Computed values

1. α-zinc phosphide, ε_biax = -3% in the (001) plane: mBJ calculated minimum vertical band gap 1.137 eV; vs lab value: unstrained Zn3P2 (P42/nmc): band gap = 1.5 eV
2. barium strontium oxide (Ba₃Sr₄O₇) [#71], (107) facet, terminated by O over Ba₃Sr₄O₅, from the bulk band edges: HSE06 VBM depth below vacuum 4.0 eV
3. Sr₂SnO(PO₄)₂ [#15]: r2SCAN distance to the convex hull 0.0 meV per atom, crystal binding energy relative to isolated atoms 5.58 eV per atom, density 4.68 g/cc, E_form (SOC) -2.777 eV per atom
4. CaGa₂Se₄ (calcium selenogallate) [#97], gallium vacancy defect: HSE06 transition level ε(-2/-3) measured from the VBM 1.51 eV, transition level ε(-2/-3) measured down from the CBM 1.12 eV
5. Zn-Ga-Al compound Zn₅GaAl₆ [#12]: r2SCAN occupation n_3p per Al atom 2.5, occupied Al 3p band center relative to the Fermi level -4.65 eV
6. magnesium indium fluoride (MgIn₂F₄) [#135]: an estimate of the branch point (r2SCAN+rVV10) branch-point energy E_BP above the valence-band edge 0.35 eV
7. WRhPt6 [I4/mmm]: r2SCAN interband contribution to ε_2 at 0.5 eV 142, interband contribution to ε_2 at 0.75 eV 105, interband contribution to ε_2 at 1 eV 79, interband contribution to ε_2 at 1.25 eV 60, interband contribution to ε_2 at 1.5 eV 54, interband contribution to ε_2 at 2 eV 33
8. C10H8BrNO2 [P-1]: r2SCAN+rVV10 average C Bader charge 0.24 e, average H Bader charge 0.20 e, average O Bader charge -1.25 e, average N Bader charge -1.34 e, average Br Bader charge -0.13 e
9. Ti-Nb-In compound TiNb₁₂In₃ [#47]: r2SCAN enthalpy of formation -0.1 eV per atom
10. Y-Zr-Ag compound YZr₂Ag [#99]: r2SCAN width of the energy range where the principal components of Re ε differ in sign 0.00 eV, avg. Im ε_inter for λ from 800 to 2500 nm 43
11. Sc₄GeS₂ [#11], neutral scandium-on-germanium antisite defect, 28 atoms per supercell: PBEsol near-Fermi-level density of states (DOS, window half-width ≈ 0.4 eV) 0.659 states/eV per atom
12. Ca-Sn compound CaSn₄ [#139]: MS1 near-Fermi-level density of states (DOS, window half-width ≈ 0.2 eV) 0.527 states/eV per atom
13. InTe3 [P21/m]: r2SCAN enthalpy of formation -0.2 eV per atom
14. C16H8Cl3Cu2N4S4Se4 [P-1]: r2SCAN+rVV10 elastic stiffness C11 28.4 GPa, elastic stiffness C12 8.9 GPa, elastic stiffness C13 9.3 GPa, elastic stiffness C22 29.0 GPa, elastic stiffness C23 18.5 GPa, elastic stiffness C33 36.7 GPa
15. barium strontium oxide (Ba₂SrO₃) [#71]: PBEsol frequency of the lowest Γ-point optical mode (negative values denote imaginary frequencies) 72.22 cm⁻¹, mean electronic dielectric constant ε_∞ 4.185, long-wavelength index of refraction (isotropic average) 2.046
16. BaZn₃(BO₃)₂F₂ [#147], temp. 600 K: r2SCAN force from third-order IFCs as % of that from second-order IFCs at classical thermal displacements 23, % of heat-carrying phonon scattering from 4ph processes 17, percentage of lattice thermal conductivity from wave-like tunnelling 37